Calculated properties

Ti5TaCo6 [Cmmm], (010) surface, 6.3 Å film
functional: PBEsol+DMFT
γ: 33.58 mJ/(mol K²)

V$_6$CO$_2$ [P$\bar{3}$1m], keeping the Ti$_6$CO$_2$ lattice
functional: PBEsol+DMFT
γ: 30.987 mJ/(mol K²)

intermetallic Ni$_{12}$AlAgCu$_2$ [P$\bar{1}$], -1.5% isotropic strain within the (010) plane
functional: PBEsol+DMFT
γ: 171.2 mJ/(mol K²)

intermetallic SmNiZn [P$\bar{6}$2m]
functional: r2SCAN
DOS at the Fermi level: 0.67 per eV per atom
γ$_{bare}$: 4.71 mJ/(mol K²)
mass density: 8.33 g/cm^3

amorphous Al50Y28Sc13La9 oxide
functional: r2SCAN+rVV10
remark: a learned potential made the glass
vibrational entropy S$_{vib}$ at 300 K: 2.09 k_B per atom
zero-point vibrational energy (ZPVE): 75.6 meV per atom

Au-substituted Pd$_2$Sn (2 of 16 Pd sites)
functional: r2SCAN
volume change relative to the constituent elements: -11.69 %
enthalpy of formation from the elements: -0.5053 eV/atom
energy relative to the lowest-energy decomposition products: 0.0243 eV/atom

intermetallic VTaAl$_6$ [P4/mmm]
functional: PBEsol+DMFT
γ: 4.160 mJ/(mol K²)

Gd$_4$BC$_2$Br$_3$ [P2$_1$/m]
functional: r2SCAN
energy above hull (E$_{hull}$): 0.0 meV per atom
cohesive energy per atom: 5.40 eV/atom
DOS at the Fermi level: 0.18 per eV per atom
γ$_{bare}$: 4.2 mJ/(mol K²)
mass density: 7.01 g/cm^3

intermetallic CuAu$_4$ZnAl$_2$ [R$\bar{3}$m]
functional: r2SCAN
energy above hull (E$_{hull}$): 32 meV per atom
cohesive energy per atom: 3.54 eV/atom
DOS at the Fermi level: 0.22 per eV per atom
γ$_{bare}$: 4.08 mJ/(mol K²)
mass density: 13.05 g/cm^3
formation energy with SOC: -0.280 eV/atom

La10NiSi5 [Fmm2]
functional: r2SCAN
energy above hull (E$_{hull}$): 8 meV per atom
cohesive energy per atom: 4.80 eV/atom
DOS at the Fermi level: 0.65 per eV per atom
γ$_{bare}$: 24.5 mJ/(mol K²)
mass density: 5.85 g/cm^3

tungsten molybdenum nitride (WMoN) [P4/nmm]
functional: PBEsol+DMFT
γ: 2.979 mJ/(mol K²)

Cu$_3$Al co-doped with Ag (4 of 18 Cu sites) and Zn (3 of 6 Al sites)
functional: r2SCAN
volume change relative to the constituent elements: -2.40 %
enthalpy of formation from the elements: -0.0785 eV/atom
energy relative to the lowest-energy decomposition products: 0.050 eV/atom

L10 NiPt [P4/mmm], +4.5% shear strain between [001] and [100]
functional: PBEsol+DMFT
γ: 14.088 mJ/(mol K²)
observed: unstrained Pt0.5Ni0.5 (alloy, disordered fcc, Fm-3m): Sommerfeld coefficient 12.81 mJ/(mol K²) (polycrystal, disordered, low-temperature specific heat)

thulium aluminum telluride (Tm$_2$AlTe) [Cmcm]
functional: r2SCAN, harmonic, at constant volume
r²SCAN-calculated harmonic lattice heat capacity C$_v$ at 298 K: 95.2 J/(mol K)

potassium gallium molybdenum nitride (KGa$_2$Mo$_6$N$_9$) [P$\bar{6}$]
functional: r2SCAN, harmonic
high-to-low edge ratio of the lowest-lying vibrational band gap at the r2SCAN level (1 if no gap opens): 1.38
vibrational zero-point energy at the r²SCAN level: 73.9 meV per atom
r2SCAN vibrational entropy at 298 K: 292 J/(mol K)

manganese tungsten silicide (Mn$_2$WSi) [P4/mmm]
functional: r2SCAN
energy above hull (E$_{hull}$): 195 meV per atom
cohesive energy per atom: 4.84 eV/atom
DOS at the Fermi level: 0.24 per eV per atom
γ$_{bare}$: 2.24 mJ/(mol K²)
mass density: 11.19 g/cm^3
formation energy with SOC: -0.059 eV/atom

intermetallic Mg$_2$Pd$_3$In [P$\bar{3}$m1]
functional: r2SCAN
energy above hull (E$_{hull}$): 1 meV per atom
cohesive energy per atom: 3.73 eV/atom
DOS at the Fermi level: 0.34 per eV per atom
γ$_{bare}$: 4.86 mJ/(mol K²)
mass density: 8.19 g/cm^3

titanium germanide (Ti$_3$Ge) [I$\bar{4}$]
functional: r2SCAN
vib. entropy (50 K): 6.4 J/(mol K)
vib. entropy (100 K): 29.6 J/(mol K)
vib. entropy (200 K): 78.0 J/(mol K)
vib. entropy (298 K): 113.2 J/(mol K)
vib. entropy (600 K): 180.0 J/(mol K)
vib. entropy (1000 K): 230.0 J/(mol K)

intermetallic CaIrBi$_2$ [P4/nmm]
functional: r2SCAN+rVV10
energy above hull (E$_{hull}$): 92 meV per atom
cohesive energy per atom: 4.13 eV/atom
DOS at the Fermi level: 0.46 per eV per atom
γ$_{bare}$: 4.36 mJ/(mol K²)
mass density: 10.9 g/cm^3
formation energy with SOC: -0.357 eV/atom

Na$_2$BaCoV$_2$O$_8$ [P$\bar{3}$]
functional: r2SCAN+U
isochoric molar heat capacity at 50 K: 57 J/(mol K)
isochoric molar heat capacity at 100 K: 141 J/(mol K)
isochoric molar heat capacity at 200 K: 230 J/(mol K)
isochoric molar heat capacity at 298 K: 272 J/(mol K)
isochoric molar heat capacity at 600 K: 322 J/(mol K)
isochoric molar heat capacity at 1000 K: 339 J/(mol K)

intermetallic Pd$_6$SnPb [Fm$\bar{3}$m]
functional: PET-OMAD-S (machine-learned potential)
α$_V$/3 (300 K): 14.24 ppm/K
mode-averaged Grüneisen parameter at T = 300 K: 2.630
heat capacity at constant pressure (300 K): 199.84 J/(mol K)
298.15 K entropy: 317.92 J/(mol K)

intermetallic MgFe$_2$Rh$_3$ [P4/mmm]
functional: r2SCAN
energy above hull (E$_{hull}$): 0.0 meV per atom
cohesive energy per atom: 4.93 eV/atom
DOS at the Fermi level: 0.13 per eV per atom
γ$_{bare}$: 1.80 mJ/(mol K²)
mass density: 8.86 g/cm^3

GeNb$_2$GaSb$_2$ [P$\bar{4}$m2]
functional: PBEsol+DMFT
γ: 5.178 mJ/(mol K²)

magnesium rhodium antimonide (MgRh$_6$Sb$_4$) [P$\bar{6}$m2]
functional: r2SCAN
energy above hull (E$_{hull}$): 69 meV per atom
cohesive energy per atom: 4.50 eV/atom
DOS at the Fermi level: 0.48 per eV per atom
γ$_{bare}$: 12.5 mJ/(mol K²)
mass density: 9.60 g/cm^3
formation energy with SOC: -0.445 eV/atom

sodium palladium phosphide (Na$_2$PdP) [Cmcm]
functional: r2SCAN
energy above hull (E$_{hull}$): 31 meV per atom
cohesive energy per atom: 2.91 eV/atom
DOS at the Fermi level: 0.51 per eV per atom
γ$_{bare}$: 4.84 mJ/(mol K²)
mass density: 3.76 g/cm^3

sodium strontium vanadium oxide (Na$_2$SrV$_4$O$_{12}$) [P4/nbm]
functional: r2SCAN
vib. entropy (50 K): 32 J/(mol K)
vib. entropy (100 K): 116 J/(mol K)
vib. entropy (200 K): 279 J/(mol K)
vib. entropy (298 K): 408 J/(mol K)
vib. entropy (600 K): 684 J/(mol K)
vib. entropy (1000 K): 912 J/(mol K)

intermetallic VRhPt [C2/m]
functional: r2SCAN
energy above hull (E$_{hull}$): 26 meV per atom
cohesive energy per atom: 5.78 eV/atom
DOS at the Fermi level: 0.57 per eV per atom
γ$_{bare}$: 4.02 mJ/(mol K²)
mass density: 13.7 g/cm^3
formation energy with SOC: -0.513 eV/atom

intermetallic TiAuAl [Immm]
functional: PBEsol+DMFT
γ: 8.040 mJ/(mol K²)

AgCoPO$_4$ [P$\bar{1}$]
functional: r2SCAN+U
vib. entropy (50 K): 18.2 J/(mol K)
vib. entropy (100 K): 49.7 J/(mol K)
vib. entropy (200 K): 107.1 J/(mol K)
vib. entropy (298 K): 152.6 J/(mol K)
vib. entropy (600 K): 251.3 J/(mol K)
vib. entropy (1000 K): 333.9 J/(mol K)

CrPd4Au [Pmmm]
functional: r2SCAN
energy above hull (E$_{hull}$): 22 meV per atom
cohesive energy per atom: 4.01 eV/atom
DOS at the Fermi level: 1.01 per eV per atom
γ$_{bare}$: 14.34 mJ/(mol K²)
mass density: 12.27 g/cm^3
formation energy with SOC: -0.126 eV/atom

intermetallic TaFeCoNi [Pmmm]
functional: r2SCAN
energy above hull (E$_{hull}$): 142 meV per atom
cohesive energy per atom: 5.61 eV/atom
DOS at the Fermi level: 0.32 per eV per atom
γ$_{bare}$: 3.04 mJ/(mol K²)
mass density: 12.1 g/cm^3
formation energy with SOC: -0.117 eV/atom

Mo2Si [P-31m]
functional: PBEsol+DMFT
γ: 3.390 mJ/(mol K²)